Calculated properties

crystal, space group, theory, shear modulus (VRH average) [GPa], aggregate Young's modulus Y (VRH) [GPa], elastic modulus C11 [GPa], elastic modulus C12 [GPa], elastic modulus C13 [GPa], elastic modulus C33 [GPa]
MnFePt6, P4/mmm, SevenNet-0 (machine-learned potential), 44.87, 125.9, 260.1, 190.6, 195.9, 273.2